Calculations on CuSc6Br10 (P-1) with r2SCAN+rVV10 yield a bare plasma frequency ω<sub>pl</sub> of 1.42 eV, an rms electron group velocity at E<sub>F</sub> of 2.18 ×10⁵ m/s, a figure of merit ρ<sub>0λ</sub> of 55.4 ×10⁻¹⁶ Ω m², a smallest principal plasma frequency of 1.05 eV, a largest intraband plasma frequency of 1.62 eV and a ρλ along the most favorable axis of 42.7 ×10⁻¹⁶ Ω m².

With r2SCAN meta-GGA, we obtain for SrLa2Ga6 (P6/mmm) a bare conduction-electron plasma energy E<sub>p</sub> of 3.06 eV, an energy of the lowest-lying plasmon of 12.80 eV, a fraction of incident sunlight absorbed by an opaque specimen of 51 %, a light transmittance τ<sub>v</sub> of a 10 nm layer of 34 %, a hyperbolic bandwidth of 0.00 eV and an interband ε<sub>2</sub> averaged over 800–2500 nm of 23.

With r2SCAN+U, we obtain for Ac<sub>6</sub>NpO<sub>12</sub> (R-3) a magnetic moment of 0.05 Bohr magnetons per atom.

With r2SCAN meta-GGA, we obtain for AuNpO<sub>5</sub> (C2/m) an energy above hull (E<sub>hull</sub>) of 151 meV atom⁻¹, an atomization energy per atom of 4.74 eV/atom, a mass density of 7.74 g/cm³ and a SOC-corrected formation energy of -1.676 eV/atom.